Computed values

When La2Pd2Sn (space group P4/mbm) is calculated with MS-PBEl, the electronic density of states near the Fermi level (within about 0.2 eV) is 0.560 states/eV per atom. When V3CN2 (space group Immm) is calculated with SCAN, the electronic density of states near the Fermi level (within about 0.2 eV) is 0.702 states/eV per atom. We ran LDA on TiZrZn2 (space group Fm-3m) (on the lattice of HfZrZn2) and found that its electronic density of states near the Fermi level (within about 0.2 eV) is 0.441 states/eV per atom. We ran rVV10 on TiPt2S2Se4 (space group P3m1) (at 2 GPa) and found that its electronic density of states near the Fermi level (within about 0.2 eV) is 0.296 states/eV per atom. We ran LDA on AgHfBi2Te4 (space group P2/m) (at 2 GPa) and found that its electronic density of states near the Fermi level (within about 0.2 eV) is 0.810 states/eV per atom. We ran PBEsol on Co2Pd7 (space group P-31m) and found that its electronic density of states near the Fermi level (within about 0.2 eV) is 1.177 states/eV per atom, its spin polarisation in the vicinity of the Fermi level is -61.66 %, its maximum site-projected spin moment is 2.074 Bohr magnetons, its magnetocrystalline anisotropy energy (positive for an easy axis) is 0.116 meV atom⁻¹, its magnetocrystalline anisotropy constant K (K > 0 for an easy axis) is 1.345 MJ/m³ and its orbital moment of the most magnetic element is 0.106 Bohr magnetons. When Y3PdAg2 (space group P-3m1) (on the lattice of Y3PdZn2) is calculated with OFR2, the electronic density of states near the Fermi level (within about 0.2 eV) is 0.630 states/eV per atom. We ran LDA on SrCu2O3 (space group Cmmm) and found that its electronic density of states near the Fermi level (within about 0.2 eV) is 0.306 states/eV per atom. We ran r²SCAN on NbCu2Al (space group Fm-3m) and found that its electronic density of states near the Fermi level (within about 0.2 eV) is 0.668 states/eV per atom and its average Fermi velocity is 3.167 10⁵ m/s. When Nb3Co2PtSi3 (space group P3m1) is calculated with PBEsol, the electronic density of states near the Fermi level (within about 0.2 eV) is 0.599 states/eV per atom, the spin polarisation in the vicinity of the Fermi level is 30.03 % and the maximum site-projected spin moment is 0.376 Bohr magnetons. When B2Al3N3P2 (space group R3m) is calculated with MS0, the electronic density of states near the Fermi level (within about 0.2 eV) is 0.088 states/eV per atom. We ran MS1 on Nb3In (space group Pm-3n) and found that its electronic density of states near the Fermi level (within about 0.2 eV) is 1.480 states/eV per atom. We ran HSE06 on AuCuGaAl (space group Cmme) (on the lattice of IrCuGaAl) and found that its electronic density of states near the Fermi level (within about 0.2 eV) is 0.287 states/eV per atom. When Ti4InN2S (space group P-6m2) (+2.4% biaxial strain in the (11-20) plane) is calculated with HSEsol, the electronic density of states near the Fermi level (within about 0.2 eV) is 0.391 states/eV per atom, the strain energy E_s is 17.66 meV atom⁻¹ and the average in-plane stress (tensile positive) is 8.662 GPa. When Cr5Ir (space group P4/mmm) (+3% biaxial strain in the (001) plane, other dimensions held) is calculated with PBEsol (remark: doubtful), the electronic density of states near the Fermi level (within about 0.2 eV) is 0.919 states/eV per atom, the spin polarisation in the vicinity of the Fermi level is 30.66 %, the maximum site-projected spin moment is 1.300 Bohr magnetons, the magnetocrystalline anisotropy energy (positive for an easy axis) is -0.170 meV atom⁻¹, the magnetocrystalline anisotropy constant K (K > 0 for an easy axis) is -2.201 MJ/m³ and the orbital moment of the most magnetic element is 0.005 Bohr magnetons. When the (11-20) surface of MgHf2C (space group R3m) (6.5 Å film) is calculated with HSE06, the electronic density of states near the Fermi level (within about 0.2 eV) is 0.477 states/eV per atom. We ran r²SCAN on MgAg3 (0001) (space group P63/mmc) (4.7 Å film) and found that its electronic density of states near the Fermi level (within about 0.2 eV) is 0.336 states/eV per atom. When MgHf2Ti (space group P4/mmm) is calculated with PBEsol, the electronic density of states near the Fermi level (within about 0.2 eV) is 0.919 states/eV per atom, the average Fermi velocity is 2.773 10⁵ m/s, the G_H is 42.25 GPa, the VRH Young's modulus is 108.2 GPa, the elastic stiffness coefficient c11 is 169.7 GPa and the elastic stiffness coefficient c12 is 34.06 GPa. We ran HSE06 on Sn2PtS3Te3 (space group P3m1) and found that its electronic density of states near the Fermi level (within about 0.2 eV) is 0.136 states/eV per atom. When Hf4Nb4Mo (space group I4/mmm) (+2.4% uniaxial strain along [100]) is calculated with PBEsol, the electronic density of states near the Fermi level (within about 0.2 eV) is 1.463 states/eV per atom, the strain energy E_s is 4.748 meV atom⁻¹ and the σ (uniaxial, tension positive) is 3.562 GPa. We ran r2SCAN+SOC on B2 RhHf and found that its electronic density of states near the Fermi level (within about 0.2 eV) is 0.869 states/eV per atom. When AgCuSb (space group I4/mmm) is calculated with PBEsol, the electronic density of states near the Fermi level (within about 0.2 eV) is 0.379 states/eV per atom. We ran LDA on BaPdHgIn (space group R3m) and found that its electronic density of states near the Fermi level (within about 0.2 eV) is 0.534 states/eV per atom and its average Fermi velocity is 5.113 10⁵ m/s. When AuGa (space group Pnma) is calculated with LDA, the electronic density of states near the Fermi level (within about 0.2 eV) is 0.246 states/eV per atom.